First-principles data

| compound | symmetry | theory | result |
|---|---|---|---|
| InGa5As3P3 | No. 156 | WC | unit cell volume 271.5 Å³; number of atoms in the cell 12 |
| Y17FeMo6O36 | P1 | r2SCAN+U | unit cell volume 841.8 Å³; number of formula units Z 1 |
| MgHf2ZnAl8 | No. 47 | r2SCAN | unit cell volume (12 atoms) 201.0 Å³ |
| TiSnO4 | No. 65 | revPBE | unit cell volume 141.5 Å³; number of atoms in the cell 12; volume per atom 11.79 Å³ |
| Pt2CuZn | No. 225 | PBEsol | unit cell volume (Z = 4) 216.1 Å³ |
| Ga4In4As6BiSb | No. 6 | PBEsol | unit cell volume (16 atoms) 436.7 Å³ |
| Te2As2Se | No. 166 | HSE06+D3 | unit cell volume (hexagonal axes, Z = 3) 390.3 Å³ |
| Ti3Ru3C2N4 | No. 156 | r2SCAN+SOC | unit cell volume (12 atoms) 120.7 Å³ |
| iron chromium sulfide (FeCr2S4) | No. 12 | SevenNet-0 (machine-learned potential) | unit cell volume (Z = 2) 193.6 Å³ |
| Sn2Te5 | No. 12 | r2SCAN+rVV10 | unit cell volume (Z = 2) 490.0 Å³ |
| SnGe | F-43m | GFN1-xTB (tight binding) | unit cell volume 226.1 Å³; number of formula units Z 4 |
| IrBr2F2 | No. 65 | r2SCAN+rVV10 | unit cell volume (10 atoms) 178.0 Å³ |
| MnZrSe3 | No. 62 | r2SCAN+rVV10 | unit cell volume (20 atoms) 462.8 Å³; volume per atom 23.14 Å³ |
| RbNaTe5 | No. 8 | r2SCAN | unit cell volume 539.7 Å³; number of formula units Z 2; volume per atom 38.55 Å³ |
| SrMgCu2Zn2 | No. 164 | SevenNet-0 (machine-learned potential) | unit cell volume (Z = 1) 120.3 Å³ |
| WMoO4 | No. 187 | PBE+D3(BJ) | unit cell volume 69.01 Å³; number of atoms in the cell 6 |
| CuIn | No. 87 | PBEsol | unit cell volume 296.7 Å³; number of atoms in the cell 16 |
| Ni2Au4Cu3Sn3 | No. 156 | r2SCAN | unit cell volume (12 atoms) 202.4 Å³ |
| MgZn2 | No. 15 | PBEsol | unit cell volume (Z = 4) 191.6 Å³ |
| TiTaNi4 | No. 216 | PBE | unit cell volume (24 atoms) 306.5 Å³ |
| Mn2CuTa2O8 | P-1 | PBE+U | unit cell volume (13 atoms) 164.5 Å³ |
| lanthanum(III) tungstate (La2W3O12) | No. 15 | HSE06 | unit cell volume 1043 Å³; number of formula units Z 4 |
| SbGa4PAs4 | No. 8 | PBE | unit cell volume (20 atoms) 499.6 Å³ |
| Cu2ZnSiSe2S2 | C2 | r2SCAN | unit cell volume (Z = 2) 310.9 Å³ |
| Zn5CdSiO8 | No. 71 | SevenNet-0 (machine-learned potential) | unit cell volume 330.2 Å³; number of formula units Z 2 |
| cubic titanium carbide | - | r2SCAN, at 300 K with vibrations | unit cell volume 81.84 Å³; number of atoms in the cell 8; volume per atom 10.23 Å³ |
| AlGaP2 | P-4m2 | PBEsol | unit cell volume 243.4 Å³; number of formula units Z 3; volume per atom 20.28 Å³ |
| InAlSb2 | No. 156 | AM05 | unit cell volume 128.3 Å³; number of atoms in the cell 4; volume per atom 32.08 Å³ |
| Hf2RhGa | P4/mmm | PET-OMAD-S (machine-learned potential) | unit cell volume (4 atoms) 69.43 Å³; volume per atom 17.36 Å³ |
| Pt2FeNi | No. 44 | SevenNet-0 (machine-learned potential) | unit cell volume 106.5 Å³; number of atoms in the cell 8 |
| Mg2CdZnSe4 | No. 8 | PBEsol | unit cell volume 410.4 Å³; number of formula units Z 2; volume per atom 25.65 Å³ |
| K3Tl2PaSe6 | C2/m | r2SCAN+rVV10 | unit cell volume (24 atoms) 719.5 Å³ |